Simulation summary

Compound, Symmetry, Case, Method, Result
Cu (111)–MgB₂ (101̄1) (aluminium diboride type) interface, -, -, r²SCAN+rVV10, work of separation 2.97 J/m2; work of adhesion (capped at twice the metal surface energy) 2.97 J/m2; contact angle 53 degrees; equilibrium interface separation d_eq 1.70 Å
Ca₃SnF₂, Cmcm, (130) surface, r2SCAN meta-GGA, surface formation energy 0.76 J/m2